First-principles data

GGA-PBEsol run on Sn3Co2 (P-4c2, No. 116), biaxial ε∥ = +1%, (001) plane (remark: doubtful) finished: DOS spin polarization near EF = -12.04 %, maximum local spin moment = 0.553 Bohr magnetons, total energy per atom referenced to zero strain = 2.154 meV per atom
r²SCAN run on SnAgMn2Se4 (I-42m, No. 121) (remark: doubtful: the cells may be in different spin or electronic states, so their differences needn't come from the stated change) finished: DOS spin polarization near EF = -0.33 %
DFT-LDA run on CrTi3Cu2S8 (R-3m, No. 166), substitutional antimony impurity at the sulfur site (SbS) (next to 1 Cu and 3 Ti), 1 of 16 replaced (remark: not the ground state; doubtful) finished: DOS spin polarization near EF = 5.50 %, net spin magnetic moment per cell = 5.759 Bohr magnetons
EV93 run on MnFe8Pt2Pd (Amm2), +6.75% shear strain between [001] and [010] (remark: not the ground state) finished: DOS spin polarization near EF = -59.74 %, maximum local spin moment = 3.549 Bohr magnetons
HSE run on Mn3Rh, (111) film, about 8 Å thick, with Fe for the outermost Mn finished: DOS spin polarization near EF = -47.86 %, maximum local spin moment = 3.824 Bohr magnetons
GGA-PBEsol run on Co, (0001) surface slab, approximately 15 Å thick, with Cu on the outermost Co sites (remark: doubtful) finished: DOS spin polarization near EF = -67.25 %
DFT-LDA run on IrAg2SrF8 (P2/m, No. 10), at the lattice parameters of BaAg2IrF8 (remark: doubtful: the smearing may have much effect on the result) finished: DOS spin polarization near EF = -5.84 %, maximum local spin moment = 0.139 Bohr magnetons
DFT-LDA run on NiPt2Pd3Fe2 (Pmm2, No. 25) finished: DOS spin polarization near EF = -42.15 %, maximum local spin moment = 2.969 Bohr magnetons
HSE run on MnAu2Ag6 (C2/m) (remark: doubtful) finished: DOS spin polarization near EF = -9.86 %